First-principles data

## trigonal KPt$_{2}$AlO$_{6}$ [P$\bar{3}$1m, No. 162]
r²SCAN+rVV10 results
density: 6.11 g/cm3
energy above the lowest-energy combination of other phases: 29 meV per atom
atomisation energy per atom: 4.95 eV atom⁻¹